| crystal | symmetry | method | result |
|---|---|---|---|
| ordered Ba<sub>0.5</sub>Ca<sub>0.5</sub>N<sub>2</sub> | C2/m, no. 12 | phonons alone in PBEsol, at 300 K | electronic mean free path ℓ at T = 300 K 5.5 nm |
| Nb3 Ni1 | Pm-3n, no. 223 | phonons alone in r2SCAN, at 300 K | electronic mean free path ℓ at T = 300 K 1.9 nm; electron-phonon resistivity ρ<sub>e</sub>-ph at T = 300 K 98.24 μΩ·cm |
| β-diniobium nitride | - | phonons alone in PBEsol, at 300 K | electronic mean free path ℓ at T = 300 K 5.9 nm |